Crystal; Symmetry; System; lab value; Theory; Electronic specific heat coefficient [mJ/(mol K²)]
Al₄Ni₂PtCo; P4mm; -; -; PBEsol+DMFT; 15.832
Pd8Ag; I4/mmm; -; -; PBEsol+DMFT; 41.589
SnFeRuZr; F4̄3m; -; -; PBEsol+DMFT; 0.896
TiGeTe; P4/nmm; -; -; PBEsol+DMFT; 1.614
GaCo₂Ir; F4̄3m; (110)-oriented surface, 8.2 Å slab; -; PBEsol+DMFT; 32.880
ordered NbReS₂.₅Te₁.₅; P3m1; -; -; PBEsol+DMFT; 13.764
HfNbSe2Te2; P3m1; -; -; PBEsol+DMFT; 10.716
Cu₃Pt₂Co; Pmmm; -; -; PBEsol+DMFT; 51.216
W₃Ti₂Ta; P4/mmm; -; -; PBEsol+DMFT; 21.198
Hf2VS2Se4; Cm; +2% biaxial strain in the (001) plane; -; PBEsol+DMFT; 65.817
Ti2NbPt3; Imma; -; -; PBEsol+DMFT; 17.082
CoPtAl2; P21; -1.5% uniaxial strain along [100]; -; PBEsol+DMFT; 12.124
Fe₂SrP₂; I4/mmm; -; Sommerfeld coefficient = 11.6 mJ/(mol K²) (heat capacity); PBEsol+DMFT; 7.135
Co₃PtSi₂; Pmc2₁; -; -; PBEsol+DMFT; 26.370
PbZnNi₆; P6̄m2; -; -; PBEsol+DMFT; 57.120
Ni₂BC; Pm; -; -; PBEsol+DMFT; 5.812
ordered Ti₀.₇₅Zr₀.₂₅; P6̄m2; -; -; PBEsol+DMFT; 2.376
Cu₂YO₄; I4₁/a; -; -; PBEsol+DMFT; 18.942
Ru4RhAl5; P4/mmm; -; -; PBEsol+DMFT; 18.68
InTi₄MgN₂; P6̄m2; (112̄0)-oriented surface, 4.6 Å slab; -; PBEsol+DMFT; 14.104
MoNb₄Zr₄; I4/mmm; -; -; PBEsol+DMFT; 32.940
AlB2-type TiB₂; P6/mmm; -; Sommerfeld coefficient = 1.401 mJ/(mol K²); PBEsol+DMFT; 1.020
Al₃Co₂Fe₂Si; P4/mmm; -; -; PBEsol+DMFT; 30.864
SrMg2Rh; R3m; -; -; PBEsol+DMFT; 4.284